| formula | space group | functional | remark | result | observed |
|---|---|---|---|---|---|
| monoclinic Ba₃Mn₂RuO₉ | Cm | r2SCAN+U | - | maximum on-site magnetic moment 3.19 μ_B; μ_0M_s 0.00 T; magnetic energy difference ΔE = E_other − E_FM (lowest-energy other order) -80.9 meV per magnetic atom | - |
| hexagonal chromous sulfide | P6₃/mmc | r²SCAN | - | maximum on-site magnetic moment 3.35 μ_B; μ_0M_s 0.00 T; unsigned degree of spin polarisation at E_F 0.00 %; magnetic energy difference ΔE = E_other − E_FM (lowest-energy other order) -85 meV per magnetic atom | CrS (monoclinic, C2/c): ordered moment = 3.4 μB (for Cr, neutron diffraction) |
| orthorhombic Sr₃LaMn₂O₈ | Amm2 | r²SCAN | the magnetic order is undecided | maximum on-site magnetic moment 2.97 μ_B; μ_0M_s 0.44 T; unsigned degree of spin polarisation at E_F 100 %; magnetic energy difference ΔE = E_other − E_FM (lowest-energy other order) 1 meV per magnetic atom | - |
| Y5N6 | I4/mmm | r²SCAN | the magnetic order is undecided | maximum on-site magnetic moment 0.18 μ_B; μ_0M_s 0.07 T; unsigned degree of spin polarisation at E_F 47 %; magnetic energy difference ΔE = E_other − E_FM (lowest-energy other order) 0.0 meV per magnetic atom | - |